orthorhombic RhOBr (Pmmn) / optB86b-vdW / cell volume V 107.0 Å³ / number of atoms in the cell 6
tetragonal Ag<sub>2</sub>NaPS<sub>4</sub> (I-42m) / LDA / cell volume V (Z = 2) 334.8 Å³ / volume per atom 20.92 Å³
orthorhombic ZnHg<sub>2</sub>Ba<sub>2</sub> (Immm) / r²SCAN+rVV10 / cell volume V 321.9 Å³ / number of atoms in the cell 10
cubic CuNiHfMg (F-43m) / r²SCAN / cell volume V (16 atoms) 241.5 Å³
orthorhombic NbLiK<sub>2</sub>O<sub>4</sub> (Cmc2<sub>1</sub>) / r²SCAN / cell volume V 546.2 Å³ / number of atoms in the cell 32 / volume per atom 17.07 Å³
Hg2WO4 (C2/c) / r²SCANh / cell volume V 456.7 Å³ / number of formula units Z 4 / volume per atom 16.31 Å³
tetragonal Zn<sub>2</sub>HgMg<sub>2</sub>Te<sub>5</sub> (I-4m2) / PBEsol / cell volume V 627.1 Å³ / number of formula units Z 2 / volume per atom 31.36 Å³
tetragonal Sn<sub>2</sub>MnO<sub>6</sub> (P4<sub>2</sub>/mnm) / r²SCAN / cell volume V 200.0 Å³ / number of atoms in the cell 18 / volume per atom 11.11 Å³
Bi2Ga2Al2O9 (Pbam) / HSE06 / cell volume V (Z = 2) 372.6 Å³
monoclinic IrZrHfP (Pm) / MACE-MPA-0 (machine-learned potential) / cell volume V 141.8 Å³ / number of atoms in the cell 8
orthorhombic Al<sub>2</sub>Mn<sub>2</sub>MoSi<sub>4</sub> (C222) / r²SCAN / cell volume V (18 atoms) 225.2 Å³
CsGeVCl6 (P312) / r²SCAN+U+rVV10 / cell volume V (9 atoms) 285.5 Å³
trigonal CrFeCu<sub>2</sub>O<sub>4</sub> (P-3m1) / r²SCAN+U / cell volume V 89.52 Å³ / number of atoms in the cell 8 / volume per atom 11.19 Å³
SrNiOsP2 (I-4m2) / r²SCAN / cell volume V 177.5 Å³ / number of atoms in the cell 10 / volume per atom 17.75 Å³
rhombohedral Ir<sub>6</sub>Nb<sub>4</sub>Ta<sub>3</sub> (R-3m) / PBEsol / cell volume V (hexagonal axes) 630.2 Å³ / number of formula units Z 3
rhombohedral Ti<sub>3</sub>O<sub>2</sub> (R-3c) / r²SCAN / cell volume V (hexagonal axes) 333.0 Å³ / number of atoms in the cell 30
zinc-blende GaN (F-43m) / PBEsol / cell volume V 91.02 Å³ / number of formula units Z 4
Sr2BiAlO6 (P21/c) / r²SCAN+rVV10 / cell volume V 248.4 Å³ / number of atoms in the cell 20
tetragonal Sc<sub>2</sub>Te (I4/mmm) / r²SCAN / cell volume V (Z = 4) 271.8 Å³
tetragonal Cr<sub>2</sub>As (P4/nmm) / r²SCAN / cell volume V 93.48 Å³ / number of formula units Z 2
tetragonal Sn<sub>7</sub>Ir<sub>2</sub>Ca (I4/mmm) / r²SCAN / cell volume V (Z = 2) 468.5 Å³
rhombohedral GaAcF<sub>6</sub> (R-3m) / PET-MAD-S 1.6+D3(BJ) (machine-learned potential) / cell volume V (hexagonal axes) 300.4 Å³ / number of formula units Z 3
TiRuAs (Ima2) / r²SCAN / cell volume V 533.5 Å³ / number of atoms in the cell 36
tetragonal PbS<sub>2</sub> (I4/mcm) / HSE06 / cell volume V 284.5 Å³ / number of formula units Z 4 / volume per atom 23.71 Å³